With r²SCAN+SOC, we obtain for AlFeSrO4 in I-4 a magnetic anisotropy constant of 0.055 MJ/m³ and a magnetic anisotropy energy of 0.036 meV per magnetic atom.